First-principles data

formula, space group, method, result
Sn2AuTe, "R3m, rhombohedral", r2SCAN+rVV10, interband part of Im ε(ω) at a photon energy of 0.5 eV 82; interband part of Im ε(ω) at a photon energy of 0.75 eV 86; interband part of Im ε(ω) at a photon energy of 1 eV 65; interband part of Im ε(ω) at a photon energy of 1.25 eV 38; interband part of Im ε(ω) at a photon energy of 1.5 eV 37; interband part of Im ε(ω) at a photon energy of 2 eV 25
PdMnAs, "P21/m, monoclinic", r²SCAN, density of electronic states at ε_F 0.47 per eV per atom
Zr6C2N, P42/mnm, r²SCAN, avg. Im ε_inter for λ from 800 to 2500 nm 21
C16H8I2N2O2, "P21/c, monoclinic", r2SCAN+rVV10 shifted to the HSE06 gap, calculated optical absorption onset relative to E_g 0.15 eV; direct-transition absorption onset at α = 10 × 10⁴ cm⁻¹ 1.68 eV; optical absorption coefficient for vertical transitions at a wavelength of 589 nm 0.00 per μm; ideal solar cell efficiency for a 0.5 μm thick absorber with direct absorption only 18.5 %